r2SCAN+rVV10 gives KB5O7(OH)2·H2O (space group P21/c) a n(K 3p) per atom summed over filled states of 6.0, an occupied K 3p band centre relative to the VBM of -10.18 eV, a n(H 1s) per atom summed over filled states of 0.4, an occupied H 1s band centre relative to the VBM of -5.93 eV, a n(B 2p) per atom summed over filled states of 1.1 and an occupied B 2p band centre relative to the VBM of -4.65 eV.

r2SCAN+rVV10 predicts that RbMg2In2Cl7 (space group C2/m, #12) has a n(Rb 4p) per atom summed over filled states of 6.0, an occupied Rb 4p band centre relative to the VBM of -9.56 eV, a n(In 5s) per atom summed over filled states of 1.9, an occupied In 5s band centre relative to the VBM of -1.79 eV, a n(In 5p) per atom summed over filled states of 0.7 and a n(Cl 3p) per atom summed over filled states of 5.7.

r2SCAN gives Sc3Pt2Au3 (space group P-62m, #189) a n(Sc 3d) per atom summed over filled states of 1.8, an occupied Sc 3d band centre relative to E_F of -2.86 eV, a n(Pt 5d) per atom summed over filled states of 9.0, an occupied Pt 5d band centre relative to E_F of -3.73 eV, a n(Au 5d) per atom summed over filled states of 9.7 and an occupied Au 5d band centre relative to E_F of -4.77 eV.

r2SCAN predicts that SrLaPt8B2 (space group P6/mmm, #191) has a n(La 5d) per atom summed over filled states of 2.0, an occupied La 5d band centre relative to E_F of -3.00 eV, a n(La 4f) per atom summed over filled states of 0.2, an occupied La 4f band centre relative to E_F of -1.96 eV, a n(Pt 5d) per atom summed over filled states of 9.0 and an occupied Pt 5d band centre relative to E_F of -3.43 eV.

r2SCAN gives W2OsB2 (space group Pnnm, #58) a n(W 5d) per atom summed over filled states of 4.9, an occupied W 5d band centre relative to E_F of -4.18 eV, a n(Os 5d) per atom summed over filled states of 6.9, an occupied Os 5d band centre relative to E_F of -4.10 eV, a n(B 2p) per atom summed over filled states of 2.6 and an occupied B 2p band centre relative to E_F of -6.03 eV.

r2SCAN gives Ag6Zn3F14 (space group P3, #143) a n(Ag 4d) per atom summed over filled states of 9.7, an occupied Ag 4d band centre relative to the VBM of -1.19 eV, a n(Zn 3d) per atom summed over filled states of 9.9, an occupied Zn 3d band centre relative to the VBM of -4.18 eV, a n(F 2p) per atom summed over filled states of 5.7 and an occupied F 2p band centre relative to the VBM of -3.54 eV.

r2SCAN+rVV10 gives TaIBr3 (space group Immm, #71) a n(Ta 5d) per atom summed over filled states of 3.7, a n(I 5p) per atom summed over filled states of 5.2, an occupied I 5p band centre relative to the VBM of -1.97 eV, a n(Br 4p) per atom summed over filled states of 5.2 and an occupied Br 4p band centre relative to the VBM of -2.93 eV.

r2SCAN gives La4IrGa12 (space group Im-3m, #229) a n(La 5d) per atom summed over filled states of 2.5, an occupied La 5d band centre relative to E_F of -2.48 eV, a n(La 4f) per atom summed over filled states of 0.2, an occupied La 4f band centre relative to E_F of -1.44 eV, a n(Ir 5d) per atom summed over filled states of 8.0 and an occupied Ir 5d band centre relative to E_F of -2.59 eV.